crystal; symmetry; functional; ρ_0λ along c [10⁻¹⁶ Ω m²]
tetragonal platinum monosilicide; P4/nmm; DFT-PBEsol; 21.49